compound; space group; theory; E_f [eV atom⁻¹]
CaMgPd2H6; R32; PBEsol; -0.41
CdGa2GeN4; Pmn21; r²SCANh; -0.37
monoclinic MgLiBO3; C2/c; r2SCAN; -2.71
chalcopyrite AlLiTe2; -; r2SCAN; -0.86
monoclinic TiCaSi2O6; C2/c; r2SCAN; -3.03
orthorhombic RuTiLiO4; Imm2; r2SCAN; -2.29
cubic K6OSeI2; Fm-3m; r2SCAN; -1.39
monoclinic GaNaS2; C2/c; r2SCAN; -1.13